Within r²SCAN, the 99Ru Mössbauer effect in Ta2Ru5Ge (Pbam) is found to have a mean isomer shift against Ru metal of -0.17 mm/s.
CdMn2O4 (Imma) was studied in HSE, where its elastic Debye temperature equals 444.9 K.
Within r²SCAN, Nb2Fe5GeB2 (P4/mbm) (remark: metallic, and in good metals electrons carry most of the heat) is found to have a bulk over shear modulus of 1.51, a longitudinal sound speed of 6.64 km/s, a transverse sound speed of 3.94 km/s, a mean sound speed of 4.36 km/s, a Debye temperature of 583 K and a minimum lattice thermal conductivity of 1.6 W/(m K).
Fr3(SO4)2 (C2/m) was studied in r²SCAN, where its magnetisation equals 0.043 T.
Rh5Al6 (Immm) was studied in r²SCAN, where its width of hyperbolic range equals 0.00 eV and its mean interband ε2 from 800 to 2500 nm equals 27.
Hole-type charge carriers in MgAs2 (I4_122) was studied in HSE06 with spin–orbit coupling, where its highest power factor over relaxation time (300 K) equals 6.9 ×10¹⁰ W/(m K² s), its highest power factor over relaxation time (600 K) equals 23 ×10¹⁰ W/(m K² s) and its highest power factor over relaxation time (900 K) equals 38 ×10¹⁰ W/(m K² s).
Within r²SCAN, Rh2TaAl (P4/mmm) (remark: metallic, and in good metals electrons carry most of the heat) is found to have a bulk over shear modulus of 2.01, a longitudinal sound speed of 5.75 km/s, a transverse sound speed of 3.15 km/s, a mean sound speed of 3.51 km/s, a Debye temperature of 429 K and a minimum lattice thermal conductivity of 1.1 W/(m K).
Within r²SCAN, ZnTi5N6 (C2/m) is found to have an elastic constant (C44) of 175 GPa, an elastic constant (C55) of 176 GPa, an elastic constant (C66) of 181 GPa, an elastic constant (C15) of -4.3 GPa, an elastic constant (C25) of 12.9 GPa and an elastic constant (C35) of -1.2 GPa.
Within r2SCAN+rVV10, cubic antiperovskite Ca3PN (110) covered by cubic Co2MnSi (110) is found to have a shortest distance across of 1.69 Å and an interface dipole of 2.68 eV.
CaCu2Zn9 (I4_1/amd) was studied in HSEsol, where its net magnetic moment equals 0.00 μB/atom.
Ta2Ni3S8 (Pbam) (for T = 300 K) was studied in r²SCAN, where its frequency below which heat is carried in 100 nm grains (50%) equals 84 cm-1 and its frequency below which heat is carried in 100 nm grains (90%) equals 166 cm-1.
Within r2SCAN+rVV10, Ni2Te3Se (C2/m) is found to have an elastic constant (C11) of 71.9 GPa, an elastic constant (C12) of 28.3 GPa, an elastic constant (C13) of 50.1 GPa, an elastic constant (C22) of 143 GPa, an elastic constant (C23) of 53.6 GPa and an elastic constant (C33) of 91.4 GPa.